Y2Sc2O in P4/mmm by DFT (r2SCAN) => resistivity–mean free path product along the worst axis 15.2 ×10⁻¹⁶ Ω m²
Sc₃Zn₄Ga₄ in #71 by DFT (r2SCAN) => resistivity–mean free path product along the worst axis 22.0 ×10⁻¹⁶ Ω m²
Sc₄ZrIn₃ in #139 by DFT (r2SCAN) => resistivity–mean free path product along the worst axis 39.2 ×10⁻¹⁶ Ω m²
IrNb₄Se₁₀ in #2 by r2SCAN+rVV10 => resistivity–mean free path product along the worst axis 445 ×10⁻¹⁶ Ω m²
Ti2Te3 in P21/m by r2SCAN+rVV10 => resistivity–mean free path product along the worst axis 210 ×10⁻¹⁶ Ω m², current spin polarization 87 %
V₁₂RuGe₃ in #47 by DFT (r2SCAN) => resistivity–mean free path product along the worst axis 22.6 ×10⁻¹⁶ Ω m²
Zr₃PdCu₂Al₃ in #189 by DFT (r2SCAN) => resistivity–mean free path product along the worst axis 38.0 ×10⁻¹⁶ Ω m²
Ag₃O₂(SeO₄) in #36 by DFT (r2SCAN) => resistivity–mean free path product along the worst axis 315 ×10⁻¹⁶ Ω m²